{"formula": "CsTaB2O6", "sg": "Pmn21, no. 31", "xc": "DD-r²SCANH with spin-orbit coupling", "offset of the lowest direct gap above the band gap computed with DD-r²SCANH [eV]": 0.34}
{"formula": "HfTe2", "sg": "P-3m1", "case": "sheet, 5 layers", "xc": "PBE+D3(BJ)", "cleavage energy Ecl [J/m^2]": 0.56}
{"formula": "NaIn", "sg": "Fd-3m", "case": "+1.2% biaxial strain in the (001) plane", "xc": "MACE-MPA-0 (machine-learned potential)", "E(ε) − E(0) [meV/atom]": 0.420, "mean in-plane normal stress in the tension-positive convention [GPa]": 0.220}
{"formula": "Cd2(CN2)F2", "sg": "P2/m", "xc": "PBEsol", "magnetization M [Bohr magnetons per atom]": 0.00}
{"formula": "Cd2HgSeTe2", "sg": "I-4m2, no. 119", "xc": "r²SCAN", "calculated band gap [eV]": 0.35}
{"formula": "TaPd2", "sg": "Immm, no. 71", "xc": "PBEsol", "bulk modulus [GPa]": 234}
{"formula": "WSi2P4", "sg": "P63/mmc, no. 194", "xc": "r²SCAN", "ε_elec from r2SCAN": 13.63}
{"formula": "CaSn(BO3)2", "sg": "R-3", "case": "gap: HSE06, wavelength: 589, thickness: 500", "xc": "r²SCAN with independent particles and HSE06's gap, at long wavelengths", "static refractive index in the independent-particle approximation": 1.72, "independent-particle birefringence Δn in the long-wavelength limit": 0.074, "experimental value": "refractive index = 1.778 (nordenskiöldine, at 589 nm, in the basal plane), size of the birefringence = 0.118 (nordenskioldine)"}
{"formula": "Na2Mg2Br3Cl3", "sg": "R3, no. 146", "xc": "r²SCAN", "crystal density [g cm⁻³]": 2.98, "energy relative to competing phases [meV/atom]": 55, "cohesive energy (E_coh) [eV/atom]": 3.24}
{"formula": "Ce2Yb7O10", "sg": "P2/m, no. 10", "xc": "r²SCAN+U", "crystal density [g cm⁻³]": 9.75, "energy relative to competing phases [meV/atom]": 68, "density of states at the Fermi level [per eV per atom]": 0.53}
{"formula": "CdZnS2", "sg": "P-4m2", "xc": "RPBE", "V/N [Å³/atom]": 23.8}
{"formula": "TiPt2", "sg": "Cmmm", "xc": "PBEsol", "ΔEf [eV/atom]": -0.89}